Computed values

CuSbSe3 (No. 36) by r2SCAN+rVV10 => ρλ along the worst axis 54.7 ×10⁻¹⁶ Ω m²
LaRuIrP2 (No. 129) by r²SCAN => ρλ along the worst axis 57.2 ×10⁻¹⁶ Ω m²
HfZrN (No. 156) by r²SCAN => ρλ along the worst axis 12.5 ×10⁻¹⁶ Ω m², transport spin polarization 3 %
Ta6MnAl6 (No. 166) by r²SCAN => ρλ along the worst axis 48.2 ×10⁻¹⁶ Ω m²
La9In4 (No. 87) by r²SCAN => ρλ along the worst axis 38.1 ×10⁻¹⁶ Ω m², transport spin polarization -12 %
AsTe2 (No. 164) by r2SCAN+rVV10 => ρλ along the worst axis 8.13 ×10⁻¹⁶ Ω m²
Sr2CuAu4Sn3 (No. 115) by r²SCAN => ρλ along the worst axis 33.6 ×10⁻¹⁶ Ω m²
titanium (No. 194) by r²SCAN => ρλ along the worst axis 10.0 ×10⁻¹⁶ Ω m², transport spin polarization 1 %
Sc4SnC2Sb (No. 187) by r²SCAN => ρλ along the worst axis 196 ×10⁻¹⁶ Ω m²
Pd2SnP (No. 62) by r²SCAN => ρλ along the worst axis 37.9 ×10⁻¹⁶ Ω m²
ZrNbFe (No. 38) by r²SCAN => ρλ along the worst axis 84.8 ×10⁻¹⁶ Ω m²
Zr2FeGa3 (P63/mmc) by r²SCAN => ρλ along the worst axis 41.4 ×10⁻¹⁶ Ω m²